Crystal	Space group	Case	Theory	Remark	Result
ScInSe2	R3m	vacancy on the Sc sublattice	HSE06 hybrid DFT	-	transition level above valence band (0/-1) 0.00 eV; transition level below conduction band (0/-1) 0.40 eV; transition level above valence band (-1/-2) 0.00 eV; transition level below conduction band (-1/-2) 0.40 eV; transition level above valence band (-2/-3) 0.02 eV; transition level below conduction band (-2/-3) 0.38 eV
Li4SrP2	R-3m	S substituting for P	HSE06 hybrid DFT	-	transition level above valence band (+1/0) 1.62 eV; transition level below conduction band (+1/0) 0.03 eV
barium tetragermanate	P321	C substituting for O, Wyckoff position 6g (0.25, 0.51, 0.33)	r²SCAN with HSE06 band edges	further charges may be stable; The perfect crystal gains by a distortion that a defect or a carrier set off in another calculation, so it is probably unstable at 0 K, and these numbers are for the undistorted form	transition level above valence band (-1/-2) 4.71 eV
Ba2LaNbO6	C2/m	vacancy on the O sublattice, 4i site at (0.27, 0, 0.2)	HSE06 hybrid DFT	further charges may be stable	transition level above valence band (+2/+1) 3.75 eV; transition level below conduction band (+2/+1) 0.83 eV; transition level above valence band (+1/0) 4.34 eV
Ge3TeSe2	P3m1	H interstitial	r²SCAN+rVV10 with HSE06 band edges	-	transition level above valence band (+1/-1) 0.38 eV; transition level below conduction band (+1/-1) 0.31 eV
Na3SiSe4	P21/c	N on Se's site, site 4e at 0.48 0.15 0.22	HSE06 hybrid DFT	-	transition level above valence band (+1/0) 0.06 eV; transition level below conduction band (+1/0) 2.67 eV; transition level above valence band (0/-1) 1.36 eV; transition level below conduction band (0/-1) 1.37 eV
Na2PdO2	Immm	O self-interstitial	r²SCAN with HSE06 band edges	further charges may be stable	transition level above valence band (0/-1) 1.68 eV; transition level below conduction band (0/-1) 1.43 eV
GaPSeS3	P1	Mg substituting for Ga	r²SCAN with HSE06 band edges	further charges may be stable	transition level above valence band (0/-1) 0.74 eV; transition level below conduction band (0/-1) 2.40 eV